DFT results

Crystal & Symmetry & Functional & Total magnetic moment [μB/formula unit] \\
\hline
HgSb4Se7 & C2/m, #12 & r2SCAN+rVV10 & 0.00 \\
Li5Lu3V2O10 & P-1, #2 & r2SCAN+U+rVV10 & 0.00 \\